First-principles data

compound	symmetry	functional	result
Ga₃VO₆	Pna2₁	r²SCAN+U	volume of the conventional unit cell (40 atoms) 411.6 Å³
CeAgCd₂	Fm-3m	PET-OMat-S (machine-learned potential)	unit-cell volume 378.1 Å³; number of atoms in the cell 16
HgZn₃S₃Te	R3m	r2SCAN	unit cell volume (hexagonal axes) 552.7 Å³; number of formula units Z 3
LiMgF₃	R-3	r2SCAN	cell volume V (hexagonal axes) 300.9 Å³; number of atoms in the cell 30
AlN	-	PET-OMat-S (machine-learned potential)	cell volume 42.53 Å³; number of atoms in the cell 4
Nb₂WC₂	R3m	PBEsol	unit cell volume (hexagonal axes) 183.2 Å³; number of formula units Z 3
Mg2VO3	C2/m	r²SCAN+U	unit cell volume (24 atoms) 229.4 Å³; volume per atom 9.560 Å³
BaSrTh2N4	P-6m2	r²SCAN+rVV10	unit cell volume 150.1 Å³; number of formula units Z 1
SnTe₂	R-3m	HSE06+D3(BJ)	unit-cell volume (hexagonal axes, Z = 6) 527.2 Å³
CuHg2TlTe4	Cm	PBEsol	cell volume V 518.8 Å³; number of atoms in the cell 16
cubic SiAs₂	-	r²SCAN+D4	unit cell volume (12 atoms) 218.9 Å³
LaPd₂Si	Cmcm	r2SCAN	conventional cell volume (16 atoms) 320.2 Å³; volume per atom 20.01 Å³
Nb₅C₂N₃	C2/m	revPBE	unit cell volume 223.6 Å³; number of atoms in the cell 20; volume per atom 11.18 Å³
SrCa₅O₆	C2/m	PBEsol	volume of the unit cell (24 atoms) 340.2 Å³
CdTe	I-43d	r²SCAN+rVV10	cell volume (24 atoms) 801.4 Å³; volume per atom 33.39 Å³
FeCo₂Si₆	P-3m1	PET-OMat-S (machine-learned potential)	cell volume V 116.4 Å³; number of formula units Z 1
Pt₂AgGa	P4/mmm	r2SCAN	unit cell volume (Z = 1) 61.56 Å³
ordered In₀.₅Ga₀.₃₇₅Al₀.₁₂₅As	P-4m2	r2SCAN	volume of the conventional unit cell (16 atoms) 408.3 Å³
YTi₂N₃	P-3m1	PBEsol	unit-cell volume (6 atoms) 64.11 Å³; volume per atom 10.69 Å³
Ba₂YGaTe₅	Cmc2₁	r²SCAN+D4	cell volume V 1287 Å³; number of atoms in the cell 36
InBGaAl₂P₅	R3m	GFN1-xTB (tight binding)	volume of the conventional unit cell (hexagonal axes) 620.1 Å³; number of formula units Z 3
BaCa₂Sb₂	P-3m1	r2SCAN	conventional cell volume 196.2 Å³; number of atoms in the cell 5
Sc₂TcAg	P4/mmm	r2SCAN	volume of the conventional unit cell 73.44 Å³; number of atoms in the cell 4
ZnBeS₂	Pna2₁	r2SCAN	volume of the conventional unit cell (16 atoms) 269.1 Å³
Ga3AlP4	I-42m	r2SCAN	volume of the unit cell 325.3 Å³; number of formula units Z 2; volume per atom 20.33 Å³
Cs₃KAg₂SbBi	Pm	PBE	cell volume 342.4 Å³; number of formula units Z 1
PbMgBr₄	C2/m	r²SCAN+rVV10	unit cell volume 372.4 Å³; number of atoms in the cell 12
FeCo₃Ag	Cmcm	EAM (force field)	cell volume 253.6 Å³; number of formula units Z 4
In5PAs4	I-4m2	GFN1-xTB (tight binding)	conventional cell volume 555.4 Å³; number of formula units Z 2; volume per atom 27.77 Å³
ordered BaS₀.₂₅Se₀.₇₅	P4/mmm	TM	conventional cell volume (8 atoms) 280.6 Å³; volume per atom 35.07 Å³
Yb₂Tl	P6₃/mmc	r2SCAN	volume of the unit cell (Z = 2) 172.2 Å³
GeSi₃C₃Sn	P3m1	PBE	volume of the conventional unit cell (Z = 1) 114.5 Å³